DFT results

HSE predicts that hexagonal BaNi$_2$Ge (P6$_3$/mmc, No. 194) has a conventional cell volume of 163.0 Å³ and a number of atoms in the cell of 8.